Computed values

With DFT-r2SCAN, we obtain for AgIn2SbO6 (No. 146) a gap slope with pressure of 18.9 meV/GPa, a calculated gap slope with log volume of -2.64 eV, a calculated least direct gap slope with log volume of -2.46 eV and a hydrostatic bulk modulus of 140 GPa.